Calculated properties

Q: What does r2SCAN give for MgTi4C3 (R-3m)?
A: The root-mean-square Fermi velocity is 2.81 10⁵ m/s, the plasma frequency along a is 2.80 eV, the plasma frequency along b is 2.80 eV and the plasma frequency along c is 2.25 eV.

Task: estimate the r2SCAN result for Al3Hf2Mn (R-3m).
Answer: root-mean-square Fermi velocity 2.15 10⁵ m/s, plasma frequency along a 1.89 eV, plasma frequency along b 1.89 eV and plasma frequency along c 2.80 eV

Task: estimate the r2SCAN result for ScPo (scandium polonide) (P6_3/mmc).
Answer: root-mean-square Fermi velocity 3.01 10⁵ m/s, plasma frequency along a 2.03 eV, plasma frequency along b 2.03 eV and plasma frequency along c 3.01 eV

Task: estimate the r2SCAN result for Y5AlTe4 (I4/m).
Answer: root-mean-square Fermi velocity 6.12 10⁵ m/s, plasma frequency along a 3.22 eV, plasma frequency along b 3.22 eV and plasma frequency along c 3.82 eV

Task: estimate the r2SCAN result for CaCu4P3 (P4/mmm).
Answer: root-mean-square Fermi velocity 6.08 10⁵ m/s, plasma frequency along a 4.13 eV, plasma frequency along b 4.13 eV and plasma frequency along c 4.43 eV

Task: estimate the r2SCAN result for HfTe2 (hafnium ditelluride) (P-3m1).
Answer: root-mean-square Fermi velocity 4.41 10⁵ m/s, plasma frequency along a 2.10 eV, plasma frequency along b 2.10 eV and plasma frequency along c 0.91 eV

Task: estimate the r2SCAN result for HRh2 (R-3m).
Answer: root-mean-square Fermi velocity 4.65 10⁵ m/s, plasma frequency along a 8.01 eV, plasma frequency along b 8.01 eV and plasma frequency along c 7.03 eV